Simulation summary

Li5Cl4F in R-3m by vdW-DF2 → volume of the unit cell (hexagonal axes) 468.7 Å³, number of atoms in the cell 30
monoclinic ZrTiO₄ in P2₁ by DFT-PBE → volume of the unit cell (12 atoms) 131.1 Å³
monoclinic AlGaSn₂Te₂ in P2/m by HSE06+D3(BJ) → volume of the unit cell 370.2 Å³, number of formula units Z 2, volume per atom 30.85 Å³
orthorhombic TaNbOs in Amm2 by DFT-r2SCAN → volume of the unit cell (Z = 10) 502.8 Å³, volume per atom 16.76 Å³
MgAg4P2 in P42/mnm by r²SCAN+D3(BJ) → volume of the unit cell 254.0 Å³, number of atoms in the cell 14
tetragonal BaMgNi₄P₄ in P4/mmm by DFT-r2SCAN → volume of the unit cell (Z = 1) 156.8 Å³
CoMoF7 in P-3 by r²SCAN+U+rVV10 → volume of the unit cell (54 atoms) 698.8 Å³
trigonal Lu₂Se₃ in P-3m1 by HSE12 → volume of the unit cell (Z = 1) 147.8 Å³, volume per atom 29.57 Å³
tetragonal Al₂SbAs in P-4m2 by r²SCAN+rVV10 → volume of the unit cell 103.3 Å³, number of formula units Z 1
tetragonal Sr₂HfZrO₆ in P4/mcc by MACE-MPA-0 (machine-learned potential) → volume of the unit cell 283.6 Å³, number of formula units Z 2, volume per atom 14.18 Å³
rhombohedral Ba₂MgCu₂ in R-3m by DFT-r2SCAN → volume of the unit cell (hexagonal axes) 516.1 Å³, number of formula units Z 3
cubic Mg₄Be₆O(PO₄)₆ in P23 by DFT-r2SCAN → volume of the unit cell (41 atoms) 496.9 Å³